Simulation summary

## thallium niobium chloride Tl2NbCl6 (I4/mmm)
r2SCAN+rVV10 results
volume: 26.4 Å³ per atom

## Si2N2O (Cmc21), nearest-neighbor Vac_N–F_O pair
HSE06 results
remark: F_O–v_N can rearrange into a lower defect; v_N(0) can rearrange into a lower defect; v_N can rearrange into a lower defect
binding energy (positive if they attract) (F_O(-1) + v_N(0) → F_O–v_N(-1)): 1.35 eV